DFT results

InSbSe (Pm) by r2SCAN+rVV10 shifted to the HSE06 gap → calculated energy difference ΔE (absorption onset minus band gap) 0.44 eV, threshold energy for direct absorption of 10 per micrometer 2.47 eV, direct optical absorption coefficient α at λ = 589 nm 2.1 per μm, ideal solar conversion efficiency of a 0.5 micron thick PV cell without phonon-assisted absorption 18.9 %
Rb2ZnGe (Cmcm) by r2SCAN shifted to the HSE06 gap → calculated energy difference ΔE (absorption onset minus band gap) 0.24 eV, threshold energy for direct absorption of 10 per micrometer 1.75 eV, direct optical absorption coefficient α at λ = 589 nm 41 per μm, ideal solar conversion efficiency of a 0.5 micron thick PV cell without phonon-assisted absorption 19.9 %
ordered Mg0.5Cd0.5SiAs2 (I-4) by r2SCAN shifted to the HSE06 gap → calculated energy difference ΔE (absorption onset minus band gap) 0.23 eV, threshold energy for direct absorption of 10 per micrometer 2.70 eV, direct optical absorption coefficient α at λ = 589 nm 0.89 per μm, ideal solar conversion efficiency of a 0.5 micron thick PV cell without phonon-assisted absorption 19.1 %
AcMgGeBr (R-3m) by r2SCAN+rVV10 shifted to the HSE06 gap → calculated energy difference ΔE (absorption onset minus band gap) 0.21 eV, threshold energy for direct absorption of 10 per micrometer 2.08 eV, direct optical absorption coefficient α at λ = 589 nm 12 per μm, ideal solar conversion efficiency of a 0.5 micron thick PV cell without phonon-assisted absorption 25.8 %
LaMg3Bi3 (P6_3/m) by r2SCAN+rVV10 shifted to the HSE06 gap → calculated energy difference ΔE (absorption onset minus band gap) 0.36 eV, threshold energy for direct absorption of 10 per micrometer 1.23 eV, direct optical absorption coefficient α at λ = 589 nm 49 per μm, ideal solar conversion efficiency of a 0.5 micron thick PV cell without phonon-assisted absorption 19.4 %
Ca3Ce2TiP6 (C2/m) by r2SCAN shifted to the HSE06 gap → calculated energy difference ΔE (absorption onset minus band gap) 0.65 eV, threshold energy for direct absorption of 10 per micrometer 1.36 eV, direct optical absorption coefficient α at λ = 589 nm 62 per μm, ideal solar conversion efficiency of a 0.5 micron thick PV cell without phonon-assisted absorption 11.1 %
UOBr4 (I4/m) by r2SCAN+rVV10 shifted to the HSE06 gap → calculated energy difference ΔE (absorption onset minus band gap) 0.30 eV, threshold energy for direct absorption of 10 per micrometer 2.86 eV, direct optical absorption coefficient α at λ = 589 nm 0.00 per μm, ideal solar conversion efficiency of a 0.5 micron thick PV cell without phonon-assisted absorption 9.7 %
KInTe2 (I4/mcm) by r2SCAN+rVV10 shifted to the HSE06 gap → calculated energy difference ΔE (absorption onset minus band gap) 0.79 eV, threshold energy for direct absorption of 10 per micrometer 2.83 eV, direct optical absorption coefficient α at λ = 589 nm 0.00 per μm, ideal solar conversion efficiency of a 0.5 micron thick PV cell without phonon-assisted absorption 8.1 %
Ba2InO3I (P4/nmm) by r2SCAN shifted to the HSE06 gap+SOC → calculated energy difference ΔE (absorption onset minus band gap) 0.31 eV, threshold energy for direct absorption of 10 per micrometer 4.36 eV, direct optical absorption coefficient α at λ = 589 nm 0.00 per μm, ideal solar conversion efficiency of a 0.5 micron thick PV cell without phonon-assisted absorption 5.6 %
CaMgGe2S6 (C2/c) by r2SCAN shifted to the HSE06 gap → calculated energy difference ΔE (absorption onset minus band gap) 0.16 eV, threshold energy for direct absorption of 10 per micrometer 3.33 eV, direct optical absorption coefficient α at λ = 589 nm 0.00 per μm, ideal solar conversion efficiency of a 0.5 micron thick PV cell without phonon-assisted absorption 10.9 %
BiCdSe2Br (Pnma) by r2SCAN+rVV10 shifted to the HSE06 gap → calculated energy difference ΔE (absorption onset minus band gap) 0.23 eV, threshold energy for direct absorption of 10 per micrometer 2.67 eV, direct optical absorption coefficient α at λ = 589 nm 0.00 per μm, ideal solar conversion efficiency of a 0.5 micron thick PV cell without phonon-assisted absorption 13.1 %
Ac5Ru2O12 (C2/m) by r2SCAN shifted to the HSE06 gap → calculated energy difference ΔE (absorption onset minus band gap) 0.00 eV, threshold energy for direct absorption of 10 per micrometer 1.77 eV, ideal solar conversion efficiency of a 0.5 micron thick PV cell without phonon-assisted absorption 25.3 %
InSnBr2Cl (Imm2) by r2SCAN+rVV10 shifted to the HSE06 gap → calculated energy difference ΔE (absorption onset minus band gap) 0.01 eV, threshold energy for direct absorption of 10 per micrometer 2.75 eV, direct optical absorption coefficient α at λ = 589 nm 5.3 per μm, ideal solar conversion efficiency of a 0.5 micron thick PV cell without phonon-assisted absorption 31.9 %
Na3RhF7 (Cm) by r2SCAN shifted to the HSE06 gap → calculated energy difference ΔE (absorption onset minus band gap) 0.10 eV, threshold energy for direct absorption of 10 per micrometer 2.23 eV, direct optical absorption coefficient α at λ = 589 nm 0.18 per μm, ideal solar conversion efficiency of a 0.5 micron thick PV cell without phonon-assisted absorption 10.7 %
Tl2Ag2ThS4 (C2/m) by r2SCAN+rVV10 shifted to the HSE06 gap → calculated energy difference ΔE (absorption onset minus band gap) 0.32 eV, threshold energy for direct absorption of 10 per micrometer 3.13 eV, direct optical absorption coefficient α at λ = 589 nm 0.00 per μm, ideal solar conversion efficiency of a 0.5 micron thick PV cell without phonon-assisted absorption 14.0 %
Sr2GeAs2 (P2_1/c) by r2SCAN+rVV10 shifted to the HSE06 gap → calculated energy difference ΔE (absorption onset minus band gap) 0.39 eV, threshold energy for direct absorption of 10 per micrometer 1.65 eV, direct optical absorption coefficient α at λ = 589 nm 23 per μm, ideal solar conversion efficiency of a 0.5 micron thick PV cell without phonon-assisted absorption 20.9 %
Sr2Bi2S5 (P-3m1) by r2SCAN shifted to the HSE06 gap+SOC → calculated energy difference ΔE (absorption onset minus band gap) 0.04 eV, threshold energy for direct absorption of 10 per micrometer 2.09 eV, direct optical absorption coefficient α at λ = 589 nm 11 per μm, ideal solar conversion efficiency of a 0.5 micron thick PV cell without phonon-assisted absorption 29.9 %
C4H4CuN3O3 (Pnma) by r2SCAN+rVV10 shifted to the HSE06 gap → calculated energy difference ΔE (absorption onset minus band gap) 0.23 eV, threshold energy for direct absorption of 10 per micrometer 2.63 eV, direct optical absorption coefficient α at λ = 589 nm 0.00 per μm, ideal solar conversion efficiency of a 0.5 micron thick PV cell without phonon-assisted absorption 13.4 %
Ca4BiAsBr2 (P2/m) by r2SCAN shifted to the HSE06 gap+SOC → calculated energy difference ΔE (absorption onset minus band gap) 0.20 eV, threshold energy for direct absorption of 10 per micrometer 2.29 eV, direct optical absorption coefficient α at λ = 589 nm 7.3 per μm, ideal solar conversion efficiency of a 0.5 micron thick PV cell without phonon-assisted absorption 25.7 %
K2CuAuBr6 (I4/mmm) by r2SCAN+rVV10 shifted to the HSE06 gap → calculated energy difference ΔE (absorption onset minus band gap) 0.09 eV, threshold energy for direct absorption of 10 per micrometer 0.75 eV, ideal solar conversion efficiency of a 0.5 micron thick PV cell without phonon-assisted absorption 18.8 %
BaVSe3 (P21/m) by r2SCAN+rVV10 shifted to the HSE06 gap → calculated energy difference ΔE (absorption onset minus band gap) 0.15 eV, threshold energy for direct absorption of 10 per micrometer 1.39 eV, direct optical absorption coefficient α at λ = 589 nm 15 per μm, ideal solar conversion efficiency of a 0.5 micron thick PV cell without phonon-assisted absorption 28.6 %
Ba3U4O12 (C2/m) by r2SCAN+U shifted to the HSE06 gap → calculated energy difference ΔE (absorption onset minus band gap) 0.02 eV, threshold energy for direct absorption of 10 per micrometer 2.50 eV, direct optical absorption coefficient α at λ = 589 nm 0.00 per μm, ideal solar conversion efficiency of a 0.5 micron thick PV cell without phonon-assisted absorption 15.1 %
PrYCu2O2S2 (P4mm) by r2SCAN shifted to the HSE06 gap (remark: 4f levels left out) → calculated energy difference ΔE (absorption onset minus band gap) 0.06 eV, threshold energy for direct absorption of 10 per micrometer 3.65 eV, direct optical absorption coefficient α at λ = 589 nm 0.00 per μm, ideal solar conversion efficiency of a 0.5 micron thick PV cell without phonon-assisted absorption 7.3 %
Sr2Ca2As2O (I4/mmm) by r2SCAN+rVV10 shifted to the HSE06 gap → calculated energy difference ΔE (absorption onset minus band gap) 0.04 eV, threshold energy for direct absorption of 10 per micrometer 2.87 eV, direct optical absorption coefficient α at λ = 589 nm 4.3 per μm, ideal solar conversion efficiency of a 0.5 micron thick PV cell without phonon-assisted absorption 26.2 %